First-principles data

Q: What does LDA give for half-Heusler LuNiSb in F-43m?
A: The unit cell volume is 227.6 Å³ and the number of formula units Z is 4.

Q: What does PET-OMat-S (machine-learned potential) give for Cd5S3Se2SnTe in No. 8?
A: The unit cell volume is 585.5 Å³ and the number of atoms in the cell is 24.

Task: estimate the PBEsol result for CdMgS4Zn2 in No. 156.
Answer: unit cell volume 170.7 Å³, number of formula units Z 1 and volume per atom 21.33 Å³

Task: estimate the PBE+U result for As7Cr3Gd2Mn9 in No. 174.
Answer: unit cell volume 313.5 Å³ and number of formula units Z 1

Task: estimate the PBEsol result for As2Ni6P in No. 174.
Answer: unit cell volume (Z = 1) 105.3 Å³

Q: What does HSEsol give for Mg13Cd7Zn14GeSe35 in P1?
A: The unit cell volume is 1744 Å³ and the number of atoms in the cell is 70.

Q: What does rVV10 give for Hf2NbTe6 in C2/m?
A: The unit cell volume (18 atoms) is 553.5 Å³.

Q: What does PBEsol give for In4PbS3 in No. 139?
A: The unit cell volume is 377.2 Å³ and the number of atoms in the cell is 16.

Task: estimate the r2SCAN result for IrPd2Ta in No. 166.
Answer: unit cell volume (hexagonal axes, Z = 9) 542.9 Å³

Q: What does MEAM (force field) give for Al4Ni3 in No. 12 (remark: doubtful: it relaxed to a cell whose proportions differ from the given one's by over 8%)?
A: The unit cell volume (Z = 2) is 195.3 Å³.

Task: estimate the PBEsol result for Al3Cu3Ru in No. 160.
Answer: unit cell volume (hexagonal axes) 278.6 Å³, number of atoms in the cell 21 and volume per atom 13.27 Å³

Q: What does PBEsol give for Si3Sn in No. 42?
A: The unit cell volume (16 atoms) is 402.1 Å³.

Task: estimate the r2SCAN result for BInP2 in No. 156.
Answer: unit cell volume (Z = 1) 72.54 Å³

Q: What does GFN1-xTB (tight binding) give for AlGa6P7 in No. 160?
A: The unit cell volume (hexagonal axes, 42 atoms) is 938.3 Å³.

Q: What does r2SCAN give for Mn2S3Se3V2 in No. 6?
A: The unit cell volume is 192.9 Å³ and the number of formula units Z is 1.

Q: What does PBEsol give for CaO in Pm-3m?
A: The unit cell volume is 24.10 Å³ and the number of atoms in the cell is 2.

Q: What does r2SCAN give for spinel CdS4Sc2?
A: The unit cell volume (56 atoms) is 1251 Å³ and the volume per atom is 22.34 Å³.

Task: estimate the r2SCAN result for Ga3LuZr4 in No. 63.
Answer: unit cell volume (32 atoms) 673.0 Å³

Q: What does revTPSS give for BCMo2 in No. 63?
A: The unit cell volume (Z = 4) is 163.8 Å³.

Task: estimate the r2SCAN result for MgZnCdSe3 in P1.
Answer: unit cell volume (12 atoms) 309.9 Å³

Q: What does r2SCAN give for Ba2YHfO6 in Fm-3m?
A: The unit cell volume is 635.6 Å³ and the number of formula units Z is 4.

Task: estimate the PBEsol result for Cu2IrMo4Rh in No. 123.
Answer: unit cell volume 111.3 Å³ and number of atoms in the cell 8

Task: estimate the r2SCAN result for LuNaTe2 in No. 194.
Answer: unit cell volume (Z = 2) 251.1 Å³ and volume per atom 31.39 Å³

Task: estimate the r2SCAN result for As4Au2La2Tb in No. 8.
Answer: unit cell volume (18 atoms) 448.9 Å³